First-principles data

| formula | symmetry | system | method | remark | result |
|---|---|---|---|---|---|
| CsSbF6 | R-3 | O on F's site, in the growth that favours it most | r2SCAN with HSE06 band edges | - | defect formation energy of the +1 charge state for E_F at the valence band edge 0.18 eV; defect formation energy of the 0 charge state for E_F at the valence band edge 2.01 eV; defect formation energy of the -1 charge state for E_F at the valence band edge 7.14 eV |
| Y8AuSe4S3 | R-3m | - | r2SCAN | - | reflectance (λ = 450 nm) 32 %; reflectance (λ = 550 nm) 42 %; reflectance (λ = 633 nm) 48 %; reflectance (λ = 650 nm) 49 % |
| lacunar spinel GaMo4Se8 | - | - | r2SCAN | - | absolute value of eQV_zz/h at the molybdenum nucleus 1.35 MHz; max. NQR freq. (Mo) 0.383 MHz |
| K2LiUTe4 | P2/m | - | HSE06 | - | theoretical band gap E_g 1.03 eV |
| FePt3Zn2 | P4/mmm | - | PBEsol | - | magnetic moment per atom 0.60 μB per atom |
| FeAu2InO6 | C2/c | - | r2SCAN+U | - | electron effective mass along b 0.71 m_0; electron effective mass m* along a direction tilted 5° from the reciprocal axis a* 2.1 m_0; m_e* at 5° from c 25 m_0 |
| AgMg2GaSe4 | I-42m | - | r2SCAN+rVV10 | - | heat of formation -0.98 eV/atom |
| BaCaMnCoO5 | I4/mmm | - | PET-OMat-S (machine-learned potential) | - | volume 13.0 A^3/atom |
| non-crystalline Ge-Se-As-S (27 at.% Se, 22 at.% As and 22 at.% S, balance Ge) | - | - | r2SCAN+rVV10 | a learned potential made the glass | ε_∞ 7.85; static dielectric constant 11.9 |
| Mg4NiPt15 | P4/mmm | - | r2SCAN | - | Ni 3d partial density of states at the Fermi level per eV per Ni atom 2.03; Pt 5d partial density of states at the Fermi level per eV per Pt atom 0.87 |
| RaNi2S4 | P21/m | - | r2SCAN | - | m_h* (6° from a) 2.4 m_0; b-axis hole mass m_h,b 2.8 m_0; effective mass of holes at 6° to the ab-plane normal 5.0 m_0 |
| HoBe3As3 | R-3 | - | r2SCAN shifted to the HSE06 gap | - | long-wavelength refractive index 3.35; ion-clamped dielectric constant 11.2; n at 589 nm 4.29; birefringence in the long-wavelength limit 0.332; birefringence at 589 nm 0.657; direct optical absorption onset E_onset at 1 μm⁻¹ 1.63 eV |